At the r²SCAN+rVV10 level, monoclinic Sn3F8 (P21/c) shows a first moment of the normalized tin partial phonon density of states of 150 cm⁻¹ and a first moment of the normalized fluorine partial phonon density of states of 273 cm⁻¹.
According to DFT-HSE06, AuIr5S8 (F-43m) has a computed band gap in one spin channel of 0.76 eV.
At the DFT-r2SCAN level, BaNi2Al9 (P6/mmm) shows a B0 of 86 GPa.
At the r²SCAN+rVV10 level, rhombohedral KUBr6 (R-3) shows a maximum local magnetic moment of 1.20 μ_B, a magnetization of 0.00 T and an energy gain of the FM state over the most stable alternative spin configuration of -1 meV per magnetic atom.
At the r²SCAN+rVV10 level, monoclinic Y6Ge2Te3Se (C2/m) shows an ε2 at 0.5 eV excluding the intraband (Drude) term of 8.0, an ε2 at 0.75 eV excluding the intraband (Drude) term of 3.1, an ε2 at 1 eV excluding the intraband (Drude) term of 2.1, an ε2 at 1.25 eV excluding the intraband (Drude) term of 4.0, an ε2 at 1.5 eV excluding the intraband (Drude) term of 7.0 and an ε2 at 2 eV excluding the intraband (Drude) term of 9.2.
According to r²SCAN+rVV10, orthorhombic La5Zn2O2 (Ima2) has a worst-axis ρ0λ of 51.8 ×10⁻¹⁶ Ω m².
According to DFT-r2SCAN, BaPdSn2Si (I4mm) has an EFG tensor eigenvalue Vzz for Ba of 4.71 ×10²¹ V/m², an EFG asymmetry parameter η at the Ba site of 0.00, a size of the Ba NMR quadrupolar coupling CQ of 26.9 MHz, a Ba NQR frequency ν_NQR (highest line) of 13.4 MHz, an EFG tensor eigenvalue Vzz for Pd of -3.62 ×10²¹ V/m² and an EFG asymmetry parameter η at the Pd site of 0.00.
According to DFT-r2SCAN, tetragonal Cr8Al3C (P422) has a DOS within ~0.4 eV of EF of 0.834 states/eV per atom.